AlGa2InAs4 (I-4) by GGA-PBEsol => minimum optical phonon frequency ω_min at the Γ point (imaginary modes negative) 67.41 1/cm
Sr2SiN2 (Cmce) by r²SCAN => D(EF) 0.052 per eV per atom
CdNi6Ta (P4/mmm), (001) in-plane biaxial strain of -3% by HSE => N(E) within ~0.2 eV of EF 0.232 states/eV per atom
Al8Fe4Sc (I4/mmm), neutral scandium antisite on the iron site (Sc_Fe), cell size N_atoms = 26 by HSE => N(E) within ~0.4 eV of EF 0.311 states/eV per atom, spin polarization near EF -18.85 %, total spin magnetic moment of the cell 14.23 Bohr magnetons, highest spin moment of any atom 2.566 Bohr magnetons